Calculated properties

1. MgZn8 (space group I4/mmm): PET-OMat-S (machine-learned potential) (remark: without LO-TO splitting) top zone-centre optical mode 240 1/cm
2. IrTa (space group Cmcm, no. 63): HSE03 (remark: without LO-TO splitting) top zone-centre optical mode 186 1/cm
3. BBaO3 (space group P1, no. 1): r²SCAN (remark: without LO-TO splitting) top zone-centre optical mode 1423 1/cm
4. Sb4As2Se3 (space group C2/m): r²SCAN+rVV10 (remark: has imaginary modes; without LO-TO splitting) top zone-centre optical mode 207 1/cm